DFT results

LaAuBiSb (space group P4/nmm, No. 129) by r2SCAN meta-GGA => calculated band gap 0.0 eV
GaAlPSb (space group Pmm2, No. 25), uniaxial strain ε = -2.4% along [010] by HSE06 hybrid DFT => calculated band gap 0.8 eV
Ag3SCl (space group Pm-3m, No. 221) by r2SCAN meta-GGA => calculated band gap 1.6 eV
CsKNa2Se2 (space group P-4m2, No. 115) by r2SCAN+D3(BJ) => calculated band gap 2.0 eV
sodium strontium orthoborate (space group Pnma, No. 62) by HSE06 hybrid DFT => calculated band gap 5.9 eV
Ba2SiSe4 (space group P21/m, No. 11) by HSE06 hybrid DFT => calculated band gap 3.3 eV
rhombohedral perovskite lanthanum aluminate, under 12 GPa pressure by DFT-LDA => calculated band gap 3.7 eV [lab value: LaAlO3 (perovskite, R-3c) at ambient pressure: band gap = 5.6 eV]
K3SbTe3 (space group R3m, No. 160) by r2SCAN+rVV10 => calculated band gap 1.1 eV
HgZnSe2 (space group P3m1), on the lattice of HgZnS2 by PW91 => calculated band gap 0.2 eV
B1 sodium iodide by DFT (PBE) => calculated band gap 3.6 eV [lab value: band gap = 5.8 eV]
Cs3Sb2I6Cl3 (space group P3m1, No. 156) by HSE06 hybrid DFT => calculated band gap 2.3 eV
TlAlO2 (space group P213, No. 198) by HSE06 hybrid DFT => calculated band gap 3.9 eV
LuAgSe2 (space group R-3m) by r2SCAN meta-GGA => calculated band gap 1.7 eV
zinc-blende ZnSe (space group F-43m, No. 216) by HSE06@PBE => calculated band gap 2.4 eV [lab value: band gap = 2.6 eV (0 K)]
FeSiS3 (space group R3c, No. 161) by HSE06 hybrid DFT => calculated band gap 2.6 eV
Ba2PCl (space group R-3m, No. 166) by HSE06 hybrid DFT => calculated band gap 1.9 eV
Sr2ZrTiO6 (space group P4/m, No. 83) by TPSS => calculated band gap 2.6 eV
B9O (space group C2/m, No. 12) by HSE06 hybrid DFT => calculated band gap 3.6 eV
LuBiO4 (space group I41/a, No. 88) by HSE06+D3 => calculated band gap 2.5 eV
MoSTe (space group R3m, No. 160) by HSE06@PBE => calculated band gap 0.9 eV
SrSeO3 (space group P213) by DFT (PBE) => calculated band gap 4.6 eV
BaSr3O4 (space group Pm-3m, No. 221) by HSE06 hybrid DFT => calculated band gap 3.9 eV
KAgSe (space group P63/mmc, No. 194) by HSE06 hybrid DFT => calculated band gap 1.1 eV
wurtzite magnesium telluride (space group P63mc, No. 186) by GW (G0W0 from PBE) => calculated band gap 3.5 eV [lab value: band gap = 3.49 eV (β, wurtzite, direct)]